Simulation summary

Cu2HgSnS4 (I-42m) / r2SCAN (remark: without LO-TO splitting) / highest zone-center phonon 343 cm⁻¹
W3MoTe6Se2 (P3m1) / HSE06 / calculated least direct gap 0.60 eV / calculated band gap with spin-orbit coupling 0.31 eV / calculated least direct gap with spin-orbit coupling 0.31 eV